BaNiTeO6 in No. 149
functional: r²SCAN+U
electron effective mass mn* (density of states): 3.3 m₀
conduction band effective density of states Nc at 300 K: 1.5e+20 cm^-3
gap to the next-higher conduction band: 0.47 eV
effective mass of holes: 7.1 m₀
hole density-of-states effective mass: 8.2 m₀
effective valence band density of states (300 K): 5.9e+20 cm^-3

orthorhombic potassium tetrathioantimonate
functional: r²SCAN+rVV10
electron effective mass mn* (density of states): 1.4 m₀
conduction band effective density of states Nc at 300 K: 4e+19 cm^-3
gap to the next-higher conduction band: 0.00 eV
effective mass of holes: 2.0 m₀
hole density-of-states effective mass: 2.3 m₀
effective valence band density of states (300 K): 8.9e+19 cm^-3

C7H8O2S in No. 14
functional: r²SCAN+rVV10
electron effective mass mn* (density of states): 6.5 m₀
conduction band effective density of states Nc at 300 K: 4.2e+20 cm^-3
gap to the next-higher conduction band: 0.00 eV
effective mass of holes: 10 m₀
hole density-of-states effective mass: 12 m₀
effective valence band density of states (300 K): 1.1e+21 cm^-3

C5H3Ag2N2O5V in No. 2
functional: r²SCAN+rVV10
electron effective mass mn* (density of states): 6.0 m₀
conduction band effective density of states Nc at 300 K: 3.7e+20 cm^-3
gap to the next-higher conduction band: 0.05 eV
effective mass of holes: 26 m₀
hole density-of-states effective mass: 9.6 m₀
effective valence band density of states (300 K): 7.5e+20 cm^-3

C24H28N4O14 in No. 1
functional: r²SCAN+rVV10
electron effective mass mn* (density of states): 7.3 m₀
conduction band effective density of states Nc at 300 K: 5e+20 cm^-3
gap to the next-higher conduction band: 0.44 eV
effective mass of holes: 15 m₀
hole density-of-states effective mass: 6.9 m₀
effective valence band density of states (300 K): 4.5e+20 cm^-3

C10H22N4S2 in No. 14
functional: r²SCAN+rVV10
electron effective mass mn* (density of states): 6.9 m₀
conduction band effective density of states Nc at 300 K: 4.6e+20 cm^-3
gap to the next-higher conduction band: 0.00 eV
effective mass of holes: 11 m₀
hole density-of-states effective mass: 13 m₀
effective valence band density of states (300 K): 1.2e+21 cm^-3

Li2TlInCl6 in No. 148
functional: r²SCAN+rVV10
electron effective mass mn* (density of states): 0.75 m₀
conduction band effective density of states Nc at 300 K: 1.6e+19 cm^-3
gap to the next-higher conduction band: 1.83 eV
effective mass of holes: 1.8 m₀
hole density-of-states effective mass: 5.1 m₀
effective valence band density of states (300 K): 2.9e+20 cm^-3

Dy3Au3Sb4 in No. 220
functional: DFT-r2SCAN
electron effective mass mn* (density of states): 0.46 m₀
conduction band effective density of states Nc at 300 K: 7.9e+18 cm^-3
gap to the next-higher conduction band: 0.00 eV
effective mass of holes: 1.1 m₀
hole density-of-states effective mass: 5.0 m₀
effective valence band density of states (300 K): 2.8e+20 cm^-3

ordered Rb0.5K0.5BH4 in No. 166
functional: DFT-r2SCAN
electron effective mass mn* (density of states): 1.4 m₀
conduction band effective density of states Nc at 300 K: 4.3e+19 cm^-3
gap to the next-higher conduction band: 1.26 eV
effective mass of holes: 5.9 m₀
hole density-of-states effective mass: 8.8 m₀
effective valence band density of states (300 K): 6.6e+20 cm^-3

RbBaSb in No. 194
functional: r²SCAN+rVV10
electron effective mass mn* (density of states): 0.51 m₀
conduction band effective density of states Nc at 300 K: 9.1e+18 cm^-3
gap to the next-higher conduction band: 0.28 eV
effective mass of holes: 0.23 m₀
hole density-of-states effective mass: 0.25 m₀
effective valence band density of states (300 K): 3.1e+18 cm^-3

Ni2MnF6 in No. 162
functional: r²SCAN+U
electron effective mass mn* (density of states): 4.5 m₀
conduction band effective density of states Nc at 300 K: 2.4e+20 cm^-3
ΔE to next CB (same spin): 0.15 eV
spin splitting between the conduction band edges: 0.49 eV
effective mass of holes: 6.3 m₀
hole density-of-states effective mass: 10 m₀

K2HoYTe4 in P2/m
functional: r²SCAN+rVV10
electron effective mass mn* (density of states): 1.2 m₀
conduction band effective density of states Nc at 300 K: 3.2e+19 cm^-3
gap to the next-higher conduction band: 0.01 eV
effective mass of holes: 0.52 m₀
hole density-of-states effective mass: 1.0 m₀
effective valence band density of states (300 K): 2.5e+19 cm^-3

Rb3Ac2BiSe6 in C2/m
functional: r²SCAN+rVV10
electron effective mass mn* (density of states): 2.2 m₀
conduction band effective density of states Nc at 300 K: 8.2e+19 cm^-3
gap to the next-higher conduction band: 0.10 eV
effective mass of holes: 3.0 m₀
hole density-of-states effective mass: 7.9 m₀
effective valence band density of states (300 K): 5.6e+20 cm^-3

CsRbPbCl4 in No. 107
functional: r²SCAN+rVV10
electron effective mass mn* (density of states): 0.99 m₀
conduction band effective density of states Nc at 300 K: 2.5e+19 cm^-3
gap to the next-higher conduction band: 0.00 eV
effective mass of holes: 0.39 m₀
hole density-of-states effective mass: 1.2 m₀
effective valence band density of states (300 K): 3.1e+19 cm^-3

Mn3FeNb8O24 in No. 3
functional: r²SCAN+U
electron effective mass mn* (density of states): 7.3 m₀
conduction band effective density of states Nc at 300 K: 5e+20 cm^-3
ΔE to next CB (same spin): 0.00 eV
spin splitting between the conduction band edges: 0.04 eV
hole density-of-states effective mass: 12 m₀
effective valence band density of states (300 K): 9.8e+20 cm^-3

Ca3BiAs in Pmmn
functional: r²SCAN+rVV10
electron effective mass mn* (density of states): 0.61 m₀
conduction band effective density of states Nc at 300 K: 1.2e+19 cm^-3
gap to the next-higher conduction band: 0.00 eV
effective mass of holes: 0.54 m₀
hole density-of-states effective mass: 0.91 m₀
effective valence band density of states (300 K): 2.2e+19 cm^-3